DFT results

We ran DFT (LDA) on Cu2In2SSe3 (C2) and found that its conventional cell volume is 361.2 Å³ and its number of formula units Z is 2. We ran vdW-DF3-opt2 on InSe (#82) and found that its conventional cell volume is 447.2 Å³ and its number of formula units Z is 8. We ran PET-MAD-S 1.6 (machine-learned potential) on fcc Hf and found that its conventional cell volume (4 atoms) is 89.90 Å³. When MoZr<sub>2</sub>CN (#51) is calculated with DFT (r2SCAN), the conventional cell volume (20 atoms) is 266.4 Å³ and the volume per atom is 13.32 Å³.